Calculations on PuCoC2 (space group Amm2) with r²SCAN yield a principal component of the electric field gradient at the cobalt site of 7.61 ×10²¹ V/m², a ηQ(Co) of 0.39, a Co quadrupolar coupling constant CQ (absolute value) of 77.3 MHz, a Co NQR frequency ν_NQR (highest line) of 16.3 MHz, a principal component of the electric field gradient at the carbon site of 2.08 ×10²¹ V/m² and a ηQ(C) of 0.99.
With r²SCAN, we obtain for Eu4PdPt3 (space group Pmm2) a principal component of the electric field gradient at the palladium site of 6.50 ×10²¹ V/m², a ηQ(Pd) of 0.20, a Pd quadrupolar coupling constant CQ (absolute value) of 104 MHz and a Pd NQR frequency ν_NQR (highest line) of 30.9 MHz.
With r²SCAN, we obtain for YGeS (space group I4/mmm) a principal component of the electric field gradient at the yttrium site of 2.59 ×10²¹ V/m², a ηQ(Y) of 0.00, a principal component of the electric field gradient at the germanium site of -14.2 ×10²¹ V/m², a ηQ(Ge) of 0.32, a Ge quadrupolar coupling constant CQ (absolute value) of 67.4 MHz and a Ge NQR frequency ν_NQR (highest line) of 11.1 MHz.
Calculations on KSnAsTe3 (space group P21/m) with r2SCAN+rVV10 yield a principal component of the electric field gradient at the potassium site of -0.83 ×10²¹ V/m², a ηQ(K) of 0.15, a K quadrupolar coupling constant CQ (absolute value) of 1.21 MHz, a K NQR frequency ν_NQR (highest line) of 0.609 MHz, a principal component of the electric field gradient at the tin site of -9.19 ×10²¹ V/m² and a ηQ(Sn) of 0.25.